First-principles data

Crystal  Space group  lab value  Method  Result
Co5Al  Cmmm  -  r²SCAN  Al atomic magnetic moment μ(Al) -0.06 μB
NiPt2Cu  R-3m, no. 166  -  r²SCAN  Ni atomic magnetic moment μ(Ni) 1.04 μB; Pt atomic magnetic moment μ(Pt) 0.16 μB; Cu atomic magnetic moment μ(Cu) 0.03 μB
Fe2CoPd9  P4/mmm, no. 123  -  r²SCAN  Fe atomic magnetic moment μ(Fe) 3.56 μB; Co atomic magnetic moment μ(Co) 2.36 μB
CaNi2Pt  R-3m, no. 166  -  r²SCAN  Ni atomic magnetic moment μ(Ni) 0.54 μB
MnS2  Fd-3m  MnS2 (Pa-3): ordered moment = 5 μB (for Mn, 4.2 K)  r²SCAN  Mn atomic magnetic moment μ(Mn) 3.04 μB; S atomic magnetic moment μ(S) -0.10 μB
Cs4Ce3AgS8  R-3m, no. 166  -  r²SCAN+rVV10  Ce atomic magnetic moment μ(Ce) 0.40 μB
NaMnScF6  P42nm, no. 102  -  r²SCAN+U  Mn atomic magnetic moment μ(Mn) 4.27 μB
NaNpSn2Cl8  P-1  -  r²SCAN+rVV10  Np atomic magnetic moment μ(Np) 3.68 μB
Ba2Sr6RhIr  Fm-3m, no. 225  -  r²SCAN  Ba atomic magnetic moment μ(Ba) 0.24 μB; Rh atomic magnetic moment μ(Rh) 0.21 μB; Ir atomic magnetic moment μ(Ir) 0.14 μB
Mn2PdPt5  Pbam, no. 55  -  r²SCAN  Mn atomic magnetic moment μ(Mn) 4.07 μB; Pd atomic magnetic moment μ(Pd) 0.24 μB
Pu2BrCl4  R-3m, no. 166  -  r²SCAN+rVV10  Pu atomic magnetic moment μ(Pu) 5.17 μB
Y3UO7  Cmcm  -  r²SCAN+U  U atomic magnetic moment μ(U) 0.87 μB
Li3CdF6  R3, no. 146  -  r²SCAN  Cd atomic magnetic moment μ(Cd) 0.18 μB
ZrFe4Ag  F-43m, no. 216  -  r²SCAN  Zr atomic magnetic moment μ(Zr) -0.66 μB; Fe atomic magnetic moment μ(Fe) 2.65 μB
NaLiMoBr6  P-31c, no. 163  -  r²SCAN+U+rVV10  Mo atomic magnetic moment μ(Mo) 1.69 μB
Fe2Rh  P4/mmm, no. 123  -  r²SCAN  Rh atomic magnetic moment μ(Rh) 1.04 μB
BaMnMoO6  P312  -  r²SCAN+U  Mn atomic magnetic moment μ(Mn) 2.63 μB; Mo atomic magnetic moment μ(Mo) 0.06 μB
Sr2Sc2Bi2S  I4/mmm, no. 139  -  r²SCAN+rVV10  Sr atomic magnetic moment μ(Sr) 0.04 μB; Sc atomic magnetic moment μ(Sc) 0.30 μB
C14H20N2NiO8S2  P-1  -  r²SCAN+rVV10  N atomic magnetic moment μ(N) 0.04 μB; Ni atomic magnetic moment μ(Ni) 1.67 μB
EuGa3(BO3)4  C2, no. 5  -  r²SCAN  Eu atomic magnetic moment μ(Eu) 5.99 μB
Ni12RhGe3  P4/mmm  -  r²SCAN  Rh atomic magnetic moment μ(Rh) 0.97 μB
Ba2Sr3Sb3  P63/mcm, no. 193  -  r²SCAN+rVV10  Sr atomic magnetic moment μ(Sr) 0.05 μB
Mn2NiPd8  C2/m, no. 12  -  r²SCAN  Ni atomic magnetic moment μ(Ni) 1.22 μB
SrMnCuAs2  I-4m2, no. 119  -  r²SCAN  Sr atomic magnetic moment μ(Sr) 0.04 μB; Mn atomic magnetic moment μ(Mn) 3.80 μB; As atomic magnetic moment μ(As) -0.08 μB